DFT results

hexagonal ZnCuSc in P-62m by r²SCAN => E_above_hull 0.0 meV/atom, atomization energy per atom 3.47 eV/atom, electronic density of states at the Fermi level N(E_F) 0.64 per eV per atom, bare electronic specific heat coefficient γ 4.50 mJ/(mol K²), ρ 5.99 g/cm³
rhombohedral USc3Rb4Se8 in R-3m by r2SCAN+rVV10 => E_above_hull 17 meV/atom, atomization energy per atom 4.51 eV/atom, electronic density of states at the Fermi level N(E_F) 0.07 per eV per atom, bare electronic specific heat coefficient γ 2.7 mJ/(mol K²), ρ 4.93 g/cm³, formation energy with SOC -1.783 eV/atom
tetragonal Pd2Sr5Ge in I4/mcm by r²SCAN => E_above_hull 33 meV/atom, atomization energy per atom 3.18 eV/atom, electronic density of states at the Fermi level N(E_F) 0.55 per eV per atom, bare electronic specific heat coefficient γ 10.40 mJ/(mol K²), ρ 4.74 g/cm³
Y3HfSb5 in P63/mcm by r2SCAN+rVV10 => E_above_hull 86 meV/atom, atomization energy per atom 4.76 eV/atom, electronic density of states at the Fermi level N(E_F) 0.38 per eV per atom, bare electronic specific heat coefficient γ 8.10 mJ/(mol K²), ρ 7.57 g/cm³, formation energy with SOC -1.022 eV/atom
hexagonal Cu3PtNi3 in P63/m by r²SCAN => E_above_hull 79 meV/atom, atomization energy per atom 4.49 eV/atom, electronic density of states at the Fermi level N(E_F) 0.83 per eV per atom, bare electronic specific heat coefficient γ 13.72 mJ/(mol K²), ρ 11.39 g/cm³, formation energy with SOC -0.013 eV/atom
KEuPd2F8 in I422 by r²SCAN => E_above_hull 29 meV/atom, atomization energy per atom 4.06 eV/atom, electronic density of states at the Fermi level N(E_F) 0.71 per eV per atom, bare electronic specific heat coefficient γ 20.0 mJ/(mol K²), ρ 5.19 g/cm³
orthorhombic Pd8Ba2P in Amm2 by r²SCAN => E_above_hull 0.0 meV/atom, atomization energy per atom 4.25 eV/atom, electronic density of states at the Fermi level N(E_F) 0.44 per eV per atom, bare electronic specific heat coefficient γ 11.4 mJ/(mol K²), ρ 8.97 g/cm³
hexagonal CrZr6Sb2 in P-62m by r²SCAN => E_above_hull 28 meV/atom, atomization energy per atom 5.23 eV/atom, electronic density of states at the Fermi level N(E_F) 0.73 per eV per atom, bare electronic specific heat coefficient γ 15.57 mJ/(mol K²), ρ 7.08 g/cm³, formation energy with SOC -0.485 eV/atom